DFT results

We ran PBE on chalcopyrite CuGaSe2 [I-42d] and found that its cell volume (16 atoms) is 373.7 Å³. When N8Nb5 [Cmm2] is calculated with r2SCAN, the unit cell volume (Z = 6) is 824.5 Å³. We ran r²SCAN+rVV10 on Al4AsP3 [Amm2] and found that its unit cell volume is 335.1 Å³ and its number of atoms in the cell is 16. We ran PBEsol on Hf12STe3 [P1] and found that its cell volume is 330.8 Å³ and its number of atoms in the cell is 16.